Computed values

Crystal	Space group	Theory	Remark	Magnetic moment [μB per formula unit]
DyCuSi₃	I4mm, tetragonal	r²SCAN	4f moments left out	0.00
CaNi₂O₄	P2₁/m, monoclinic	r²SCAN	-	0.00